Calculated properties

r²SCAN with HSE06 band edges predicts that a substitutional F impurity at the O site (F_O) in double perovskite Ba2ZnMoO6 (remark: further charges may be stable) has a free-to-bound emission linewidth at room temperature (hole capture in charge state 0) of 0.63 eV.
r²SCAN with HSE06 band edges gives interstitial S in SrMg2S3 [P-3m1] a full width at half maximum of the emission band at room temperature for electron capture at charge +1 of 0.43 eV.